{"compound": "Ba2YAg5Se6", "space_group": "C2/m", "method": "r2SCAN+rVV10", "C_V at 50 K [J/(mol K)]": 178, "C_V at 100 K [J/(mol K)]": 281, "C_V at 200 K [J/(mol K)]": 329, "C_V at 298 K [J/(mol K)]": 340, "C_V at 600 K [J/(mol K)]": 347, "C_V at 1000 K [J/(mol K)]": 349}
{"compound": "NaAlGe", "space_group": "P4/nmm", "method": "DFT-r2SCAN", "C_V at 50 K [J/(mol K)]": 18.9, "C_V at 100 K [J/(mol K)]": 45.0, "C_V at 200 K [J/(mol K)]": 64.2, "C_V at 298 K [J/(mol K)]": 69.6, "C_V at 600 K [J/(mol K)]": 73.5, "C_V at 1000 K [J/(mol K)]": 74.4}
{"compound": "Y2GaSbO7", "space_group": "Imma", "method": "DFT-r2SCAN", "C_V at 50 K [J/(mol K)]": 26, "C_V at 100 K [J/(mol K)]": 82, "C_V at 200 K [J/(mol K)]": 165, "C_V at 298 K [J/(mol K)]": 209, "C_V at 600 K [J/(mol K)]": 254, "C_V at 1000 K [J/(mol K)]": 266}
{"compound": "CsSc5S8", "space_group": "C2/m", "method": "DFT-r2SCAN", "C_V at 50 K [J/(mol K)]": 67, "C_V at 100 K [J/(mol K)]": 174, "C_V at 200 K [J/(mol K)]": 281, "C_V at 298 K [J/(mol K)]": 315, "C_V at 600 K [J/(mol K)]": 340, "C_V at 1000 K [J/(mol K)]": 346}
{"compound": "Cu2CdSnSe3S", "space_group": "Cm", "method": "DFT-r2SCAN", "C_V at 50 K [J/(mol K)]": 77.6, "C_V at 100 K [J/(mol K)]": 138.4, "C_V at 200 K [J/(mol K)]": 179.2, "C_V at 298 K [J/(mol K)]": 189.6, "C_V at 600 K [J/(mol K)]": 196.8, "C_V at 1000 K [J/(mol K)]": 198.4}
{"compound": "Cu2O3", "space_group": "R-3c", "method": "DFT-r2SCAN", "C_V at 50 K [J/(mol K)]": 6.5, "C_V at 100 K [J/(mol K)]": 29.5, "C_V at 200 K [J/(mol K)]": 73.0, "C_V at 298 K [J/(mol K)]": 95.5, "C_V at 600 K [J/(mol K)]": 116.0, "C_V at 1000 K [J/(mol K)]": 121.5}
{"compound": "ordered In0.25Ga0.75N", "space_group": "Cm", "method": "DFT-r2SCAN", "C_V at 50 K [J/(mol K)]": 5.0, "C_V at 100 K [J/(mol K)]": 14.6, "C_V at 200 K [J/(mol K)]": 27.8, "C_V at 298 K [J/(mol K)]": 36.2, "C_V at 600 K [J/(mol K)]": 45.6, "C_V at 1000 K [J/(mol K)]": 48.2}
{"compound": "BaGeN2", "space_group": "Cmce", "method": "DFT-r2SCAN", "C_V at 50 K [J/(mol K)]": 20.4, "C_V at 100 K [J/(mol K)]": 41.2, "C_V at 200 K [J/(mol K)]": 64.8, "C_V at 298 K [J/(mol K)]": 78.0, "C_V at 600 K [J/(mol K)]": 92.8, "C_V at 1000 K [J/(mol K)]": 97.2}